| Crystal | Symmetry | Functional | Result |
|---|---|---|---|
| Sr2SnTiO6 | P4/mmm, no. 123 | DFT-LDA | conventional cell volume (10 atoms) 123.1 Å³ |
| BeSe | P-3m1, no. 164 | r2SCAN+rVV10 | unit cell volume (4 atoms) 74.09 Å³; volume per atom 18.52 Å³ |
| InGa2P2Sb | Imm2, no. 44 | PET-OMAD-S (machine-learned potential) | volume of the unit cell 292.3 Å³; number of formula units Z 2 |
| CsNiO2 | Cmcm | DFT (r2SCAN) | conventional cell volume (16 atoms) 338.1 Å³; volume per atom 21.13 Å³ |
| Cu4O(PO4)2 | P-1, no. 2 | r2SCAN+U | conventional cell volume (Z = 2) 338.4 Å³ |
| Sc4In2O | I4/mmm, no. 139 | DFT (r2SCAN) | unit cell volume 286.5 Å³; number of atoms in the cell 14 |
| Ag2InAlS2Se2 | P1, no. 1 | r2SCAN50 | conventional cell volume 193.2 Å³; number of atoms in the cell 8; volume per atom 24.15 Å³ |
| Be2ReN3 | P63/mmc, no. 194 | DFT (r2SCAN) | unit cell volume (Z = 2) 99.00 Å³; volume per atom 8.250 Å³ |
| ordered Mo0.25W0.75Pt2 | C2/m, no. 12 | DFT (PBEsol) | conventional cell volume 358.0 Å³; number of atoms in the cell 24 |
| Hg2Cd2S3Te | Cm, no. 8 | vdW-DF-C09 | cell volume (16 atoms) 440.7 Å³ |
| Hf10Si6C | P-31m | DFT (PBEsol) | conventional cell volume (17 atoms) 289.2 Å³ |
| V3SbO6 | R3, no. 146 | PBE+U | conventional cell volume (hexagonal axes, 30 atoms) 349.8 Å³; volume per atom 11.66 Å³ |
| Ce2PdPt5Al4 | Cmmm, no. 65 | PET-OMat-S (machine-learned potential) | cell volume V (Z = 2) 437.2 Å³ |
| Heusler Ni2MnSn | - | DFT (PBE) | unit cell volume (16 atoms) 222.4 Å³ |
| TlBaBr3 | Cmcm, no. 63 | r2SCAN+rVV10 | conventional cell volume (Z = 4) 756.8 Å³; volume per atom 37.84 Å³ |
| Hf2Pt3 | I4/mmm | OFR2 | unit-cell volume (10 atoms) 172.8 Å³; volume per atom 17.28 Å³ |
| CaBeF4 | I41/amd, no. 141 | DFT (r2SCAN) | cell volume V 287.5 Å³; number of atoms in the cell 24; volume per atom 11.98 Å³ |
| Zr3Al2O | P4132, no. 213 | DFT (r2SCAN) | cell volume V 400.1 Å³; number of atoms in the cell 24 |
| Y3Si2 | P4/mbm, no. 127 | BEEF-vdW | unit cell volume 235.6 Å³; number of formula units Z 2 |
| K2BaIrO4 | I-4m2 | DFT (PBEsol) | volume of the unit cell (Z = 2) 275.5 Å³ |
| L12 TaRh3 | - | PET-MAD-S 1.6 (machine-learned potential) | volume of the unit cell (Z = 1) 57.87 Å³ |
| TiHfGaAl | Pmmm, no. 47 | HISS | unit cell volume 68.50 Å³; number of formula units Z 1 |
| Cs2Sn2Cl3Br3 | Pmm2, no. 25 | DFT (PBEsol) | unit cell volume (10 atoms) 359.2 Å³ |
| Ca2Bi2O5 | P-1, no. 2 | DFT (r2SCAN) | cell volume 896.4 Å³; number of atoms in the cell 54 |
| FrSb2S4 | P-1, no. 2 | r2SCAN+rVV10 | unit-cell volume (14 atoms) 403.9 Å³ |
| Cs2AgF4 | Cmce, no. 64 | MS2 | cell volume (28 atoms) 601.2 Å³; volume per atom 21.47 Å³ |
| BiCdSbO6 | P312 | r2SCAN+rVV10 | unit cell volume 119.6 Å³; number of formula units Z 1; volume per atom 13.29 Å³ |
| Pt4AlGa3Ge4 | P-43m, no. 215 | hybrid DFT (HSE06) | volume of the unit cell 211.2 Å³; number of formula units Z 1 |
| LaIrIn2 | Pbcm | DFT (r2SCAN) | unit-cell volume 373.8 Å³; number of formula units Z 4 |
| Y2Sc3N5 | R3m, no. 160 | MACE-MPA-0 (machine-learned potential) | cell volume V (hexagonal axes) 485.4 Å³; number of atoms in the cell 30; volume per atom 16.18 Å³ |
| cubic RbNiF3 | Pm-3m | SevenNet-0 (machine-learned potential) | unit-cell volume (5 atoms) 70.86 Å³ |
| In2Al2PSb3 | P3m1, no. 156 | CAM-B3LYP | unit cell volume (8 atoms) 236.8 Å³ |